When Ni(NO3)2 (Pmn21) is calculated with HSE06, the calculated VBM–CBM gap is 4.63 eV.
We ran r2SCAN+rVV10 on monoclinic InCmBr6 (C2) and found that its calculated E_g (with SOC) is 2.68 eV.
When the (010) surface of Ga2SeTe2 (Cc) (10.5 Å film) is calculated with HISS, the surface ionization potential is 5.85 eV.
We ran r²SCAN on rhombohedral PdRh3Sc4 (R-3m) and found that its average volume per atom is 16.9 Å3/atom.
When tetragonal GdLiOS (P4/nmm) is calculated with r²SCAN, the m_n* parallel to the (001) plane is 0.40 m_0 and the electron mass parallel to the c-axis is 1.6 m_0.
We ran HSE06+SOC on valence-band holes in rhombohedral TiBi3Ag3S8 (R-3m) and found that its (S²σ/τ)_max at room temperature is 10 ×10¹⁰ W/(m K² s), its (S²σ/τ)_max at T = 600 K is 27 ×10¹⁰ W/(m K² s) and its (S²σ/τ)_max at T = 900 K is 48 ×10¹⁰ W/(m K² s).
We ran r²SCAN on ScMoN2 (F-43m) and found that its total magnetic moment per atom is 0.00 μ_B/atom.
When rhombohedral Ba7AlB6O18 (R-3) is calculated with r²SCAN, the net magnetization is 0.025 T and the spin polarization ratio at the Fermi level is -98 %.
We ran r²SCAN on rhombohedral AlGa6As7 (R3m) and found that its heat of formation is -0.48 eV per atom.
When BaYAgSeS2 (Cmcm) is calculated with r2SCAN+rVV10, the zz component of the Ag electric-field-gradient tensor in its principal axis system is 4.00 ×10²¹ V/m², the EFG asymmetry parameter η at the Ag site is 0.86, the zz component of the Ba electric-field-gradient tensor in its principal axis system is 1.61 ×10²¹ V/m², the EFG asymmetry parameter η at the Ba site is 0.09, the magnitude of C_Q(Ba) is 9.19 MHz and the highest Ba NQR frequency is 4.60 MHz.
We ran r²SCAN on orthorhombic Al5IrNiLa (Imm2) and found that its electronic density of states N(E_F) with SO coupling is 0.32 per eV per atom and its cohesive energy with SOC is 4.84 eV per atom.
When hexagonal Zn4IrRhSi2 (P-6m2) is calculated with r²SCAN, the number of 3p electrons per silicon atom in filled states is 3.3 and the band center ε_3p − E_F of occupied Si states is -4.26 eV.
When Ba3CuFe2O9 (C2/m) is calculated with r2SCAN+U, the total magnetic moment per atom is 0.53 μ_B/atom.
When O on As's site in K2GeAs2 (Ibam) is calculated with r2SCAN+rVV10 with HSE06 band edges (remark: further charges may be stable), the charge-state transition level (1-/1+) referenced to the VBM is 0.95 eV and the charge-state transition level (1-/1+) under the CBM is 0.63 eV.
We ran r2SCAN+rVV10 with HSE06 band edges on a Ge substitutional on P in InP (in the growth limit that most favours this defect) (remark: further charges may be stable) and found that its ΔE_f(q = 0) with the Fermi energy at the VBM is 1.30 eV and its ΔE_f(q = -1) with the Fermi energy at the VBM is 1.54 eV.
When Ce on Al's site in amorphous Al2O3 is calculated with HSE06 (remark: this method failed its lab check; a learned potential made the glass; the carrier often lies away from the defect; often metastable), the std. dev. of the 0/-1 charge transition level (above VBM, over sites) is 0.36 eV.
When double perovskite RhCuLa2O6 is calculated with r²SCAN, the heat of formation is -2.33 eV per atom.
We ran r²SCAN on Ba2V2Se5 (Pnma) (remark: the magnetic order is undecided) and found that its maximum magnetic moment on an individual atom is 2.07 Bohr magnetons, its net magnetization is 0.00 T, its abs((N_↑ − N_↓)/(N_↑ + N_↓)) at E_F is 0.00 % and its E(lowest non-FM order) − E(FM) is -3 meV per magnetic atom.
When an interstitial C atom in tetragonal Ni2N (P4/mmm) is calculated with r²SCAN, the binding energy for single-C insertion is -2.07 eV, the effective volume of one added carbon atom is 6.0 Å^3 and the change in total magnetization of the cell upon insertion of one C atom is 0.00 Bohr magnetons.
When BaSrAg2P2 (P-3m1) (at 600 K) is calculated with r2SCAN+rVV10, the lattice component of thermal conductivity (κ_l) is 1.8 W/mK, the κ_L (isotopically pure) is 1.8 W/mK, the phonon thermal conductivity κ_ph in grains of size 100 nm is 1.5 W/mK, the phononic thermal diffusivity is 1.1 mm²/s, the constant-volume heat capacity is 1.69 MJ/(m³ K) and the anharmonic phonon line width in % of frequency (heat-capacity-weighted average) is 3.0.
When n-type carriers in cubic UPbBa2O6 (Fm-3m) is calculated with HSE06+SOC (remark: The electrons are so heavy that they may hop rather than move in bands, which the calculation assumes), the Seebeck coefficient (1e+18 cm⁻³ doping, 900 K) is -1049 uV/K, the Seebeck coefficient (1e+19 cm⁻³ doping, 900 K) is -850 uV/K, the Seebeck coefficient (1e+20 cm⁻³ doping, 900 K) is -652 uV/K and the Seebeck coefficient (1e+21 cm⁻³ doping, 900 K) is -452 uV/K.
When Ga5NPAs3 (Cm) is calculated with GGA-PBEsol, the modulus of rigidity (Hill average) is 49.40 GPa, the aggregate Young's modulus Y (VRH) is 123.7 GPa, the Poisson's ratio (Voigt–Reuss–Hill average) is 0.252, the estimated Vickers hardness (empirical correlation) is 7.460 GPa, the longitudinal sound speed in the polycrystalline material is 5.306 km s⁻¹ and the transverse sound velocity v_t of the polycrystalline aggregate is 3.056 km s⁻¹.
We ran r2SCAN+rVV10 on rhombohedral Ga4InAs4P (R3m) and found that its B_0 is 74 GPa.
When O vacancy in Sr2BiScO6 (P21/c) (site 4e at 0.25 0.71 0.04) is calculated with HSE06 (remark: further charges may be stable), the charge-state transition level (0/2+) referenced to the VBM is 1.96 eV and the charge-state transition level (0/2+) under the CBM is 1.75 eV.
When the (110) surface of La2YB10O19 (C2) (ending in B over 3 O) is calculated with r²SCAN, the electron work function is 3.07 eV.
When tetragonal SnAu4Ag3 (I4/mmm) is calculated with r²SCAN, the electronic density of states N(E_F) with SO coupling is 0.26 per eV per atom.
We ran r2SCAN+rVV10 with HSE06 band edges on orthorhombic GeSe(100) on top of tetragonal HgCdTe2(100) [zincblende (110)] and found that its valence-band edge of GeSe above that of HgCdTe2 is 0.28 eV and its conduction-band edge of GeSe above that of HgCdTe2 is 1.18 eV.
We ran r²SCAN on orthorhombic RhBiTe (Pmn21) and found that its zz component of the Te electric-field-gradient tensor in its principal axis system is -10.3 ×10²¹ V/m² and its EFG asymmetry parameter η at the Te site is 0.78.
We ran r2SCAN+rVV10 on rhombohedral PtSiBi (R-3m) and found that its optical reflectivity R at 450 nm is 59 %, its optical reflectivity R at 550 nm is 57 %, its optical reflectivity R at 633 nm is 59 % and its optical reflectivity R at 650 nm is 59 %.
When tetragonal Zn2SiSe4 (I-42m) is calculated with Boltzmann equation in r2SCAN, the fractional contribution of intermode tunnelling to κ_ph at room temperature from the phonon Boltzmann equation in r2SCAN is 1.00 %, the ratio of largest to smallest principal lattice thermal conductivity at room temperature from the phonon Boltzmann equation at the r²SCAN level is 1.54, the minimum principal component of κ_ph(300 K) from the BTE at the r²SCAN level is 6.39 W/mK, the mean fractional phonon linewidth at room temperature from r²SCAN Boltzmann transport calculations is 1.04 % and the r²SCAN-calculated mean κ_ph at room temperature is 7.53 W/mK.
We ran HSEsol on Ag3Zn6Ga2BO12 (I222) (+2.25% biaxial strain in the (010) plane) and found that its calculated VBM–CBM gap is 1.57 eV.
When monoclinic Nb2TiZrN2 (Pm) (in the unit cell of ZrTiMo2N2) is calculated with WC, the density of electronic states g(E) within roughly 0.2 eV on either side of the Fermi level is 0.422 states/eV per atom.